Simulation summary

r²SCAN predicts that In3HfF7 [No. 8] has a largest electronic linear electro-optic coefficient r^el of 3.91 pm/V.